At the r2SCAN level, Ba2VN3 (Cmce) shows a Fröhlich coupling constant α for electrons of 1.92, an electron polaron stabilization energy of 85 meV, an electron polaron mass of 1.1 mₑ, a hole Fröhlich parameter αh of 2.64, a polaron binding energy for holes of 118 meV and a m_pol (holes) of 2.8 mₑ.